Calculated properties

triclinic AlK3As2 in P-1, #2, small hole polaron / r2SCAN+rVV10 / polaron self-trapping energy: 0.15 eV / E_t − E_v: 0.47 eV / distortion energy E_dist: 0.32 eV
BaTeO3 in P21/m, self-trapped electron / DFT (r2SCAN) (remark: the carrier may be free) / polaron self-trapping energy: 0.51 eV / E_c − E_t: 1.33 eV / distortion energy E_dist: 0.82 eV